When PbZn3SSe3 in P3m1 is calculated with MACE-MPA-0 (machine-learned potential), the volume of the unit cell (8 atoms) is 208.0 Å³ and the volume per atom is 26.00 Å³.
When BaSrFe2Rh2P4 in C222 is calculated with MS1, the cell volume V is 365.6 Å³ and the number of atoms in the cell is 20.
We ran MS-PBEl on PdIrGe in P4/nmm and found that its unit cell volume (6 atoms) is 92.23 Å³ and its volume per atom is 15.37 Å³.
We ran hybrid DFT (HSE06) on LuAsO4 in I41/amd and found that its cell volume V (24 atoms) is 304.1 Å³.